Computed values

[r2SCAN+rVV10] NbB(010)/RuGa₂(111) interface: shortest nearest-neighbour distance across the interface = 2.16 Å, potential step due to the interface dipole = -0.90 eV
[r2SCAN+rVV10] ZrTe₂(0001)/HfSe₂(0001) interface: shortest nearest-neighbour distance across the interface = 3.57 Å, potential step due to the interface dipole = -0.124 eV
[r2SCAN+rVV10] Cmcm SrSn(010) on F-43m InSb(110): shortest nearest-neighbour distance across the interface = 3.09 Å, potential step due to the interface dipole = -2.25 eV
[r2SCAN+rVV10] PtSe₂(0001)/tetragonal GeO₂(110) interface: shortest nearest-neighbour distance across the interface = 2.93 Å, potential step due to the interface dipole = -0.811 eV
[r2SCAN+rVV10] Pt₂Te₃(0001)/Li₂ZrF₆(10-10) interface: shortest nearest-neighbour distance across the interface = 3.30 Å, potential step due to the interface dipole = 0.240 eV
[r2SCAN+rVV10] Fm-3m Pt(100) on Cmce Ba2PdF6(100): shortest nearest-neighbour distance across the interface = 2.14 Å, potential step due to the interface dipole = 0.844 eV
[r2SCAN+rVV10] ZrRu(110)/CaO(100) interface: shortest nearest-neighbour distance across the interface = 2.27 Å, potential step due to the interface dipole = 2.95 eV
[r2SCAN+rVV10] ScB₂(10-11)/rhombohedral Ga₂O₃(10-11) interface, fit 3: shortest nearest-neighbour distance across the interface = 1.48 Å, potential step due to the interface dipole = -0.596 eV
[r2SCAN+rVV10] Au(111)/Zr₃GeO₈(101) interface: shortest nearest-neighbour distance across the interface = 2.32 Å, potential step due to the interface dipole = 0.649 eV
[r2SCAN+rVV10] YPt₃(100)/SrH₂(011) interface: shortest nearest-neighbour distance across the interface = 1.73 Å, potential step due to the interface dipole = 2.91 eV
[r2SCAN+rVV10] Ta(100)/TaON(11-1) interface: shortest nearest-neighbour distance across the interface = 2.07 Å, potential step due to the interface dipole = -0.46 eV
[r2SCAN+rVV10] V₃S(110)/ZnSiAs₂(110) interface: shortest nearest-neighbour distance across the interface = 2.46 Å, potential step due to the interface dipole = -0.736 eV
[r2SCAN+rVV10] TiAlN₂(001) [rock salt (100)]/LuTaO₄(010) interface: shortest nearest-neighbour distance across the interface = 1.96 Å, potential step due to the interface dipole = -2.50 eV
[r2SCAN+rVV10] P-6m2 LiPd(10-10) on Pnnm In4Te3(010): shortest nearest-neighbour distance across the interface = 2.52 Å, potential step due to the interface dipole = 0.251 eV
[r2SCAN+rVV10] TiGe₂(010)/GaSb(111)A interface: shortest nearest-neighbour distance across the interface = 2.58 Å, potential step due to the interface dipole = 0.12 eV
[r2SCAN+rVV10] Im-3m Nb(110) on P63mc BeO(11-20): shortest nearest-neighbour distance across the interface = 2.22 Å, potential step due to the interface dipole = 1.24 eV